First-principles data

formula	symmetry	system	functional	remark	result
AgHg2GaS4	I-42m	self-trapped electron	DFT-r2SCAN	no self-trapped carrier was found	self-trapping energy E_ST 0.00 eV
Ca3AlN3	P2_1/c	hole self-trapping	DFT-r2SCAN	-	self-trapping energy E_ST 0.31 eV; level energy relative to the VBM (E − E_VBM) 0.87 eV; lattice distortion energy 0.56 eV; hopping energy barrier E_hop 0.12 eV
MgO	Fm-3m	self-trapped electron	DFT-r2SCAN	no self-trapped carrier was found	self-trapping energy E_ST 0.00 eV
wurtzite-stannite Cu2HgGeS4	Pmn2_1	hole self-trapping	DFT-r2SCAN	no self-trapped carrier was found	self-trapping energy E_ST 0.00 eV
half-Heusler YPdSb	F-43m	hole self-trapping	DFT-r2SCAN	no self-trapped carrier was found	self-trapping energy E_ST 0.00 eV
LiBO2	I-42d	self-trapped hole	DFT-r2SCAN	-	self-trapping energy E_ST 0.89 eV; level energy relative to the VBM (E − E_VBM) 2.55 eV; lattice distortion energy 1.66 eV; hopping energy barrier E_hop 0.06 eV
Sr3Ga2O6	I4/mmm	small electron polaron	DFT-r2SCAN	no self-trapped carrier was found	self-trapping energy E_ST 0.00 eV
LiAlTe2	I-42d	self-trapped hole	r2SCAN+rVV10	no self-trapped carrier was found	self-trapping energy E_ST 0.00 eV